We ran DFT-r2SCAN on ZnTa2O6 in P42/mnm and found that its conventional cell volume is 206.5 Å³ and its number of formula units Z is 2.
We ran r2SCAN+SOC on ε-dititanium nitride in P4<sub>2</sub>/mnm, No. 136 and found that its cell volume V is 73.63 Å³ and its number of formula units Z is 2.